{"compound": "trinickel carbide", "space_group": "P6_322", "method": "r2SCAN", "imaginary part of the interband dielectric function at 3 eV": 14, "imaginary part of the interband dielectric function at 5 eV": 7.7}
{"compound": "YPdP", "space_group": "Pnma", "method": "r2SCAN", "imaginary part of the interband dielectric function at 3 eV": 14, "imaginary part of the interband dielectric function at 5 eV": 8.0}
{"compound": "Y2AgIn", "space_group": "P4/mmm", "method": "r2SCAN", "imaginary part of the interband dielectric function at 3 eV": 12, "imaginary part of the interband dielectric function at 5 eV": 5.2}
{"compound": "CaLa2Bi9", "space_group": "P4/mmm", "method": "r²SCAN+rVV10", "imaginary part of the interband dielectric function at 0.5 eV": 76, "imaginary part of the interband dielectric function at 0.75 eV": 47, "imaginary part of the interband dielectric function at 1 eV": 40, "imaginary part of the interband dielectric function at 1.25 eV": 38, "imaginary part of the interband dielectric function at 1.5 eV": 35, "imaginary part of the interband dielectric function at 2 eV": 22}
{"compound": "SrCuZnAl", "space_group": "R3m", "method": "r2SCAN", "imaginary part of the interband dielectric function at 3 eV": 6.2, "imaginary part of the interband dielectric function at 5 eV": 4.5}
{"compound": "Ti6CO3N2", "space_group": "C2/m", "method": "r2SCAN", "imaginary part of the interband dielectric function at 0.5 eV": 13, "imaginary part of the interband dielectric function at 0.75 eV": 5.7, "imaginary part of the interband dielectric function at 1 eV": 7.3, "imaginary part of the interband dielectric function at 1.25 eV": 15, "imaginary part of the interband dielectric function at 1.5 eV": 16, "imaginary part of the interband dielectric function at 2 eV": 16}
{"compound": "IrPdGe2", "space_group": "P2_1/m", "method": "r2SCAN", "imaginary part of the interband dielectric function at 3 eV": 15, "imaginary part of the interband dielectric function at 5 eV": 12}
{"compound": "CaY2MgAu4", "space_group": "R-3m", "method": "r2SCAN", "imaginary part of the interband dielectric function at 0.5 eV": 104, "imaginary part of the interband dielectric function at 0.75 eV": 53, "imaginary part of the interband dielectric function at 1 eV": 24, "imaginary part of the interband dielectric function at 1.25 eV": 13, "imaginary part of the interband dielectric function at 1.5 eV": 8.0, "imaginary part of the interband dielectric function at 2 eV": 5.4}